DFT results

Crystal & Symmetry & Method & DOS(EF) [per eV per atom] \\
\hline
ordered Ba₀.₇₅Ca₀.₂₅Au & P4/mmm & DFT-r2SCAN & 0.73 \\
SrCa₇Mn₅Ti₃O₂₃ & P1 & r²SCAN+U & 0.044 \\
Au₂AgGe & P4/mmm & DFT-r2SCAN & 0.29 \\
Ca2MoNi3P4 & P-4m2 & DFT-r2SCAN & 0.29 \\
LaPt₃AuB & P6/mmm & DFT-r2SCAN & 0.37 \\
Ca₂Mg₄Zn & R-3m & DFT-r2SCAN & 0.47 \\
CaPt₄Tl & F-43m & DFT-r2SCAN & 0.29 \\
LaIrGe & P2₁3 & DFT-r2SCAN & 0.28 \\
Co₃GaSn₅ & C2/m & DFT-r2SCAN & 0.23 \\
YRuIn & P-62m & DFT-r2SCAN & 0.84 \\
La3Co2Sn3 & C2/m & DFT-r2SCAN & 0.49 \\
Hf₃RhCu₂Al₃ & P-62m & DFT-r2SCAN & 0.58 \\
LiAc₆Si₂S₁₄ & P3 & r²SCAN+rVV10 & 0.47 \\
CaLa₃Sn₂ & Ibam & DFT-r2SCAN & 0.38 \\
Cs3Ag2YF9 & P-3m1 & DFT-r2SCAN & 0.21 \\
MoCoIr₂ & Cmcm & DFT-r2SCAN & 0.52 \\